Calculated properties

Formula, Symmetry, Method, Currents spin polarisation towards the majority [%]
Co2MnSn, Fm-3m, GGA-PBEsol, 75